Calculated properties

At the DFT-r2SCAN level, HfVGe (I4/mmm, No. 139) shows a mean vibrational wavenumber of the Hf sublattice of 127 cm^-1, a mean vibrational wavenumber of the V sublattice of 229 cm^-1 and a mean vibrational wavenumber of the Ge sublattice of 210 cm^-1.
At the DFT-r2SCAN level, YScPt2Ga4 (Amm2) shows a zz component of the Y electric-field-gradient tensor in its principal axis system of -6.26 ×10²¹ V/m², an asymmetry parameter of the electric field gradient at Y of 0.93, a zz component of the Sc electric-field-gradient tensor in its principal axis system of -2.51 ×10²¹ V/m², an asymmetry parameter of the electric field gradient at Sc of 0.88, a magnitude of C_Q(Sc) of 13.4 MHz and a highest-frequency Sc NQR line of 2.63 MHz.
At the DFT-HSE06 level, KSr2BiF8 (I4/mmm, No. 139) shows a theoretical electronic band gap of 7.1 eV.
At the DFT-r2SCAN level, a free-standing 2D crystal of CrGaSe3 (P21/m, No. 11) (1 monolayer) shows an E_vac − E_VBM of 5.7 eV.